DFT results

We ran PBEsol on HfSnS4 [Imma] and found that its unit cell volume (Z = 4) is 547.6 Å³ and its volume per atom is 22.82 Å³. We ran r2SCAN on BaAgTiRuO6 [F-43m] and found that its unit cell volume is 483.6 Å³ and its number of formula units Z is 4. We ran LDA on TiW [Pm-3m] and found that its unit cell volume (2 atoms) is 30.15 Å³ and its volume per atom is 15.08 Å³. When HfPtIn5 [P4/mmm] is calculated with HSE06, the cell volume V (7 atoms) is 155.1 Å³. When TiTaNb2 [Pmmm] is calculated with HSE06, the volume of the unit cell (4 atoms) is 70.64 Å³. We ran r2SCAN on Mo3Re2C4 [R3m] and found that its unit cell volume (hexagonal axes) is 290.5 Å³ and its number of formula units Z is 3. When GeSi2O6 [C222] is calculated with MACE-MPA-0 (machine-learned potential), the unit cell volume (18 atoms) is 267.0 Å³. When Ba7Sr6Hg(O2)14 [P1] is calculated with r2SCAN, the cell volume (Z = 1) is 654.8 Å³.